According to r2SCAN, tetragonal Rh$_8$Ag$_4$Te$_5$ [I4/m] has a unit cell volume of 610.6 Å³ and a number of formula units Z of 2.
According to r2SCAN, rhombohedral ordered SnS$_{0.6}$Se$_{0.2}$Te$_{0.2}$ [R3m] has a unit cell volume (hexagonal axes) of 812.5 Å³ and a number of atoms in the cell of 30.
At the r²SCAN+rVV10 level, rhombohedral Cs$_3$AuSe$_2$ [R-3c] shows a unit cell volume (hexagonal axes) of 1553 Å³, a number of formula units Z of 6 and a volume per atom of 43.13 Å³.
At the r²SCAN+rVV10 level, monoclinic Ni$_3$IrTa$_2$Te$_4$ [P2$_1$/m] shows a unit cell volume (Z = 2) of 407.6 Å³ and a volume per atom of 20.38 Å³.